First-principles data

DFT-r2SCAN predicts that Mg5Zn (P4/mmm) has an interband ε2 (3 eV) of 2.6 and an interband ε2 (5 eV) of 0.62.